Simulation summary

Formula, Symmetry, Case, Theory, Result
trifluorosulfonium tetrafluoroborate ((SF3)(BF4)), P-4, element: S, the Bethe-Salpeter equation for an X-ray absorption spectrum (on r2SCAN's bands), S K-edge XANES first-peak cross section (BSE) 1.45 Mb
Lu2V2O7, P1, -, r2SCAN+U and HSE06, high-frequency dielectric constant 4.52; phonon contribution to the static permittivity 20.8; n 2.13; linear birefringence 0.480; electronic zero-frequency reflectivity R(0) 0.130; electronic polarizability αe 19.7 Å³ per formula unit
Hf8C4N, R-3m, -, DFT (r2SCAN), principal EFG component Vzz at the N site -0.59 ×10²¹ V/m²; asymmetry parameter of the electric field gradient at N 0.00; absolute value of the nuclear quadrupole coupling constant of nitrogen 0.292 MHz; highest ν_NQR(N) 0.219 MHz
Ta2W3Ru4, P-3m1, -, DFT (PBEsol), calculated band gap Eg 0.00 eV
Rb3(CO3)F, R-3c, electrons, HSE06 with spin–orbit coupling, (S²σ/τ)_max at T = 300 K 3.0 ×10¹⁰ W/(m K² s); (S²σ/τ)_max at T = 600 K 8.4 ×10¹⁰ W/(m K² s); (S²σ/τ)_max at T = 900 K 15 ×10¹⁰ W/(m K² s)
Ag8AuZn2, C2/m, -, DFT (r2SCAN), shear modulus 26.1 GPa; elastic modulus (E) 72.5 GPa; Poisson ratio 0.39; ρ 10.7 g cm⁻³; bulk modulus under hydrostatic loading 109 GPa; universal elastic anisotropy (AU) 2.3
HoMn2Si2, I4/mmm, -, DFT (r2SCAN), elastic stiffness C11 216 GPa; elastic stiffness C12 110 GPa; elastic stiffness C13 75.5 GPa; elastic stiffness C33 231 GPa; elastic stiffness C44 107 GPa; elastic stiffness C66 123 GPa
TiCo2P2, P-3m1, -, MACE-MPA-0 (machine-learned potential), lowest zone-centre optic mode frequency (negative when imaginary) 139.1 cm⁻¹